- CaLa2Sb2 in P4/mbm: r²SCAN+rVV10 principal component of the electric field gradient at the calcium site -0.54 ×10²¹ V/m², quadrupole asymmetry parameter for calcium 0.00, absolute value of the nuclear quadrupole coupling constant of calcium 0.533 MHz, highest pure quadrupole resonance frequency of calcium 0.114 MHz, principal component of the electric field gradient at the lanthanum site -8.55 ×10²¹ V/m², quadrupole asymmetry parameter for lanthanum 0.37
- C1 Se2 V2 in R-3m, no. 166: r²SCAN+rVV10 principal component of the electric field gradient at the vanadium site -0.86 ×10²¹ V/m², quadrupole asymmetry parameter for vanadium 0.25, absolute value of the nuclear quadrupole coupling constant of vanadium 1.08 MHz, highest pure quadrupole resonance frequency of vanadium 0.229 MHz, principal component of the electric field gradient at the carbon site 0.34 ×10²¹ V/m², quadrupole asymmetry parameter for carbon 0.11
- Br1 Cl3 Na4 in Pm-3m, no. 221: r2SCAN principal component of the electric field gradient at the bromine site 0.00 ×10²¹ V/m², principal component of the electric field gradient at the chlorine site 0.116 ×10²¹ V/m², quadrupole asymmetry parameter for chlorine 0.00, absolute value of the nuclear quadrupole coupling constant of chlorine 0.230 MHz, highest pure quadrupole resonance frequency of chlorine 0.115 MHz
- Ca1 N6 Zr5 in C2/m, no. 12: r2SCAN principal component of the electric field gradient at the calcium site -0.31 ×10²¹ V/m², quadrupole asymmetry parameter for calcium 0.46, absolute value of the nuclear quadrupole coupling constant of calcium 0.301 MHz, highest pure quadrupole resonance frequency of calcium 0.063 MHz
- Ag3 Al1 Ca1 in P63/mmc, no. 194: r2SCAN principal component of the electric field gradient at the calcium site -2.03 ×10²¹ V/m², quadrupole asymmetry parameter for calcium 0.00, absolute value of the nuclear quadrupole coupling constant of calcium 2.01 MHz, highest pure quadrupole resonance frequency of calcium 0.430 MHz, principal component of the electric field gradient at the silver site -10.2 ×10²¹ V/m², quadrupole asymmetry parameter for silver 0.09
- V6MoCr5 in Cmmm: r2SCAN principal component of the electric field gradient at the molybdenum site 1.43 ×10²¹ V/m², quadrupole asymmetry parameter for molybdenum 0.02, absolute value of the nuclear quadrupole coupling constant of molybdenum 0.758 MHz, highest pure quadrupole resonance frequency of molybdenum 0.227 MHz
- Cu2 Pd1 Sc2 in P4/mbm, no. 127: r2SCAN principal component of the electric field gradient at the scandium site -1.41 ×10²¹ V/m², quadrupole asymmetry parameter for scandium 0.94, absolute value of the nuclear quadrupole coupling constant of scandium 7.48 MHz, highest pure quadrupole resonance frequency of scandium 1.45 MHz, principal component of the electric field gradient at the palladium site 8.71 ×10²¹ V/m², quadrupole asymmetry parameter for palladium 0.00
- Mo2 O8 Pa1 Zn1 in I-4, no. 82: r²SCAN+U principal component of the electric field gradient at the zinc site 0.60 ×10²¹ V/m², quadrupole asymmetry parameter for zinc 0.00, absolute value of the nuclear quadrupole coupling constant of zinc 1.76 MHz, highest pure quadrupole resonance frequency of zinc 0.527 MHz
- Al1 Cd2 Na1 O4 in I-42m, no. 121: r2SCAN principal component of the electric field gradient at the sodium site 1.76 ×10²¹ V/m², quadrupole asymmetry parameter for sodium 0.00, absolute value of the nuclear quadrupole coupling constant of sodium 4.43 MHz, highest pure quadrupole resonance frequency of sodium 2.21 MHz, principal component of the electric field gradient at the cadmium site 3.51 ×10²¹ V/m², quadrupole asymmetry parameter for cadmium 0.00
- ordered spinel Li2MgMn3O8: r²SCAN+U principal component of the electric field gradient at the lithium site 0.045 ×10²¹ V/m², quadrupole asymmetry parameter for lithium 0.00, absolute value of the nuclear quadrupole coupling constant of lithium 0.044 MHz, highest pure quadrupole resonance frequency of lithium 0.022 MHz, principal component of the electric field gradient at the magnesium site -1.22 ×10²¹ V/m², quadrupole asymmetry parameter for magnesium 0.00
- As1 Ca1 Cl6 Tl1 in P312, no. 149: r²SCAN+rVV10 principal component of the electric field gradient at the thallium site -1.88 ×10²¹ V/m², quadrupole asymmetry parameter for thallium 0.00, principal component of the electric field gradient at the calcium site 0.89 ×10²¹ V/m², quadrupole asymmetry parameter for calcium 0.00, absolute value of the nuclear quadrupole coupling constant of calcium 0.876 MHz, highest pure quadrupole resonance frequency of calcium 0.188 MHz
- Bi1 Sn2 Sr2 in Cmmm, no. 65: r²SCAN+rVV10 principal component of the electric field gradient at the bismuth site 106 ×10²¹ V/m², quadrupole asymmetry parameter for bismuth 0.14, absolute value of the nuclear quadrupole coupling constant of bismuth 1078 MHz, highest pure quadrupole resonance frequency of bismuth 179 MHz
- Ba1 Fe1 Ir1 P2 in I-4m2, no. 119: r2SCAN principal component of the electric field gradient at the barium site -9.39 ×10²¹ V/m², quadrupole asymmetry parameter for barium 0.10, absolute value of the nuclear quadrupole coupling constant of barium 53.6 MHz, highest pure quadrupole resonance frequency of barium 26.8 MHz, principal component of the electric field gradient at the iron site 3.06 ×10²¹ V/m², quadrupole asymmetry parameter for iron 0.43
- Cd1 Li1 Te2 Tl1 in C2/m, no. 12: r²SCAN+rVV10 principal component of the electric field gradient at the lithium site 0.035 ×10²¹ V/m², quadrupole asymmetry parameter for lithium 0.80, absolute value of the nuclear quadrupole coupling constant of lithium 0.033 MHz, highest pure quadrupole resonance frequency of lithium 0.018 MHz, principal component of the electric field gradient at the thallium site 2.96 ×10²¹ V/m², quadrupole asymmetry parameter for thallium 0.91
- thorium sesquicarbide in I-43d, no. 220: r2SCAN principal component of the electric field gradient at the thorium site -26.3 ×10²¹ V/m², quadrupole asymmetry parameter for thorium 0.00, absolute value of the nuclear quadrupole coupling constant of thorium 1981 MHz, highest pure quadrupole resonance frequency of thorium 594 MHz, principal component of the electric field gradient at the carbon site 2.06 ×10²¹ V/m², quadrupole asymmetry parameter for carbon 0.91
- Ba1 Cs2 Np1 O5 in Immm, no. 71: r²SCAN+U principal component of the electric field gradient at the cesium site -17.6 ×10²¹ V/m², quadrupole asymmetry parameter for cesium 0.03, absolute value of the nuclear quadrupole coupling constant of cesium 1.46 MHz, highest pure quadrupole resonance frequency of cesium 0.312 MHz, principal component of the electric field gradient at the barium site 15.7 ×10²¹ V/m², quadrupole asymmetry parameter for barium 0.30
- Ag3 Al5 Ba2 in Ibam, no. 72: r2SCAN principal component of the electric field gradient at the barium site 2.81 ×10²¹ V/m², quadrupole asymmetry parameter for barium 0.03, absolute value of the nuclear quadrupole coupling constant of barium 16.1 MHz, highest pure quadrupole resonance frequency of barium 8.03 MHz
- Au3 Ga4 La2 Ni1 in P-4m2, no. 115: r2SCAN principal component of the electric field gradient at the lanthanum site 5.06 ×10²¹ V/m², quadrupole asymmetry parameter for lanthanum 0.05, absolute value of the nuclear quadrupole coupling constant of lanthanum 25.2 MHz, highest pure quadrupole resonance frequency of lanthanum 5.40 MHz
- Mg6ZnVO8 in P4/mmm: r²SCAN+U principal component of the electric field gradient at the zinc site -0.096 ×10²¹ V/m², quadrupole asymmetry parameter for zinc 0.00, absolute value of the nuclear quadrupole coupling constant of zinc 0.283 MHz, highest pure quadrupole resonance frequency of zinc 0.085 MHz, principal component of the electric field gradient at the vanadium site 0.65 ×10²¹ V/m², quadrupole asymmetry parameter for vanadium 0.00
- Nd1 Pt1 Sn1 in P-62m, no. 189: r2SCAN principal component of the electric field gradient at the tin site 8.26 ×10²¹ V/m², quadrupole asymmetry parameter for tin 0.28
- Mn2Pd5As in Pbam: r2SCAN principal component of the electric field gradient at the manganese site 1.40 ×10²¹ V/m², quadrupole asymmetry parameter for manganese 0.89, absolute value of the nuclear quadrupole coupling constant of manganese 11.2 MHz, highest pure quadrupole resonance frequency of manganese 3.00 MHz, principal component of the electric field gradient at the arsenic site 4.86 ×10²¹ V/m², quadrupole asymmetry parameter for arsenic 0.04
- Al1 Cu1 N2 Ti4 in P-6m2, no. 187: r2SCAN principal component of the electric field gradient at the copper site -6.58 ×10²¹ V/m², quadrupole asymmetry parameter for copper 0.00, absolute value of the nuclear quadrupole coupling constant of copper 35.0 MHz, highest pure quadrupole resonance frequency of copper 17.5 MHz, principal component of the electric field gradient at the aluminum site -4.01 ×10²¹ V/m², quadrupole asymmetry parameter for aluminum 0.00
- Ir6 Ni1 Rh5 in Immm, no. 71: r2SCAN principal component of the electric field gradient at the nickel site 0.80 ×10²¹ V/m², quadrupole asymmetry parameter for nickel 0.17, absolute value of the nuclear quadrupole coupling constant of nickel 3.13 MHz, highest pure quadrupole resonance frequency of nickel 1.57 MHz
- Ag1 Ba1 F6 Sc1 in P-31c, no. 163: r2SCAN principal component of the electric field gradient at the silver site 3.98 ×10²¹ V/m², quadrupole asymmetry parameter for silver 0.00, principal component of the electric field gradient at the barium site -0.025 ×10²¹ V/m², quadrupole asymmetry parameter for barium 0.00, absolute value of the nuclear quadrupole coupling constant of barium 0.144 MHz, highest pure quadrupole resonance frequency of barium 0.072 MHz